* CsAcF4 (space group P4/mmm), +3% strain along [001], no Poisson relaxation: r2SCAN lowest optical phonon at the zone centre (negative if imaginary) 56.74 cm⁻¹, mean electronic relative permittivity 2.236, long-wavelength refractive index (mean over directions) 1.495, birefringence (extraordinary less ordinary index) -0.008
* LaNiAgSi2 (space group P4/nmm): r2SCAN quadrupole coupling size (Ni) 4.77 MHz, highest NQR line (Ni) 2.39 MHz, field gradient Vzz (Ag) -4.29 ×10²¹ V/m², field gradient's asymmetry (Ag) 0.00
* Hf4ZnC3 (space group P63/mmc): PBEsol formation energy -0.83 eV per atom
* c-zirconium(IV) nitride, N_i defect: r²SCAN with HSE06 band edges (remark: further charges may be stable) zero phonon line (electron capture at charge 0) 0.91 eV, relaxation energy (electron capture at charge 0) 0.47 eV, mean phonon energy (electron capture at charge 0) 76 meV, lower bound on the Huang Rhys factor (electron capture at charge 0) 6.2, classical barrier to nonradiative capture (electron capture at charge 0) 0.10 eV
* CuBeAsO4 (space group I-4): r2SCAN mean Bader charge (Cu) 0.76 e, mean Bader charge (Be) 1.76 e, mean Bader charge (As) 2.84 e, mean Bader charge (O) -1.34 e
* glassy Si35.6Al1.9O39.4N23.1: r2SCAN (remark: a learned potential made the glass) calculated gap with tail states 3.784 eV
* Hf4AlC2 (space group Cmcm): r2SCAN electrons per atom (filled shells, Hf 5d) 2.9, band centre from the Fermi level (filled shells, Hf 5d) -2.51 eV, electrons per atom (filled shells, Al 3p) 2.4, band centre from the Fermi level (filled shells, Al 3p) -2.20 eV, electrons per atom (filled shells, C 2p) 3.3, band centre from the Fermi level (filled shells, C 2p) -3.19 eV
* CoRuIr2O8 (space group Cmmm): r²SCAN+U field gradient Vzz (Co) -10.9 ×10²¹ V/m², field gradient's asymmetry (Co) 0.03, quadrupole coupling size (Co) 110 MHz, highest NQR line (Co) 23.7 MHz, field gradient Vzz (Ru) 11.1 ×10²¹ V/m²